Formula; Space group; Method; Result
In2Cu2Se3S; C2; r2SCAN; "mean on site force constant (Cu) 57 N/m; mean on site force constant (In) 135 N/m; mean on site force constant (Se) 128 N/m; mean on site force constant (S) 138 N/m"
SnMgAg2Se4; I-42m; r²SCAN+rVV10; "mean on site force constant (Ag) 52 N/m; mean on site force constant (Mg) 88 N/m; mean on site force constant (Sn) 185 N/m; mean on site force constant (Se) 116 N/m"
ZnPd5P; P4/mmm; r2SCAN; "mean on site force constant (Pd) 144 N/m; mean on site force constant (Zn) 64 N/m; mean on site force constant (P) 153 N/m"
B2 NiMn; Pm-3m; r2SCAN; "mean on site force constant (Mn) 160 N/m; mean on site force constant (Ni) 144 N/m"
Heusler GaMnRu2; -; r2SCAN; "mean on site force constant (Ru) 206 N/m; mean on site force constant (Mn) 187 N/m; mean on site force constant (Ga) 176 N/m"
RhSi2O13P3; P321; r2SCAN; "mean on site force constant (Rh) 538 N/m; mean on site force constant (Si) 776 N/m; mean on site force constant (P) 1021 N/m; mean on site force constant (O) 414 N/m"
Tm2Si2O7; C2/m; r2SCAN; "mean on site force constant (Tm) 270 N/m; mean on site force constant (Si) 725 N/m; mean on site force constant (O) 310 N/m"
scheelite-type silver perrhenate; -; r2SCAN; "mean on site force constant (Ag) 38 N/m; mean on site force constant (Re) 1173 N/m; mean on site force constant (O) 286 N/m"
double perovskite MnCoY2O6; -; r²SCAN+U; "mean on site force constant (Y) 213 N/m; mean on site force constant (Co) 204 N/m; mean on site force constant (Mn) 460 N/m; mean on site force constant (O) 188 N/m"
cesium magnesium hexacyanoferrate(II); Fm-3m; r2SCAN; "mean on site force constant (Cs) 13 N/m; mean on site force constant (Mg) 157 N/m; mean on site force constant (Fe) 608 N/m; mean on site force constant (C) 716 N/m; mean on site force constant (N) 640 N/m"
RuFeO4; P21/c; r²SCAN+U; "mean on site force constant (Fe) 199 N/m; mean on site force constant (Ru) 491 N/m; mean on site force constant (O) 218 N/m"
C14 MoBe2; P63/mmc; r2SCAN; "mean on site force constant (Mo) 278 N/m; mean on site force constant (Be) 145 N/m"
nalipoite (Li2NaPO4); -; r2SCAN; "mean on site force constant (Na) 62 N/m; mean on site force constant (Li) 80 N/m; mean on site force constant (P) 1030 N/m; mean on site force constant (O) 331 N/m"
V2Cr4O9; P-3c1; r²SCAN+U; "mean on site force constant (Cr) 337 N/m; mean on site force constant (V) 310 N/m; mean on site force constant (O) 230 N/m"
lithium hexatitanate; C2/m; r2SCAN; "mean on site force constant (Li) 62 N/m; mean on site force constant (Ti) 380 N/m; mean on site force constant (O) 221 N/m"
HoK3Si2O7; P63/mcm; r2SCAN; "mean on site force constant (K) 44 N/m; mean on site force constant (Ho) 272 N/m; mean on site force constant (Si) 745 N/m; mean on site force constant (O) 282 N/m"